With r2SCAN with HSE06 band edges, we obtain for a Fe substitutional on Sn in SnTe₃O₈ (space group Ia3̄) (remark: further charges may be stable) a number of unpaired spins in charge state +1 of 3, a number of unpaired spins in charge state -1 of 5, a number of unpaired spins in charge state -2 of 4 and a number of unpaired spins in charge state -4 of 4.